Formula, Space group, Method, Fröhlich binding energy for holes [meV], Electron Fröhlich polaron binding energy [meV]
Sc2TeSe2, Immm, r2SCAN meta-GGA, 19, 27